Simulation summary

crystal; space group; case; method; remark; result
cubic In₂O₃; -; pair made of Si replacing In and Hf replacing In; HSE06; -; "binding energy (positive if they attract) (Fermi level at the host's own trapped hole's level) -0.07 eV; binding energy (positive if they attract) (Fermi level at mid-gap) -0.07 eV; binding energy (positive if they attract) (Fermi level at the conduction band's bottom) -0.07 eV; binding energy (positive if they attract) (between neutral defects) -0.07 eV"
Ga₃ScN₄; Cm; Ga monovacancy, site 2a at 0.5 0 0.49; r2SCAN with HSE06 band edges; further charges may be stable; "transition level above valence band (+3/+2) 0.43 eV; transition level below conduction band (+3/+2) 2.96 eV; transition level above valence band (+2/+1) 1.44 eV; transition level below conduction band (+2/+1) 1.95 eV; transition level above valence band (+1/-1) 1.52 eV; transition level below conduction band (+1/-1) 1.87 eV"